Calculated properties

crystal; space group; functional; σ_abs/V for a small spherical nanoparticle in water at λ = 400–700 nm [μm²/μm³]; σ_abs/V for a small spherical nanoparticle in water at λ = 700–1350 nm [μm²/μm³]
Au3Pd4Sb2; #12; r2SCAN; 21; 5.5